Computed values

According to DFT-r2SCAN, AgZnAl (Amm2) has a unit cell volume of 187.8 Å³, a number of formula units Z of 4 and a volume per atom of 15.65 Å³.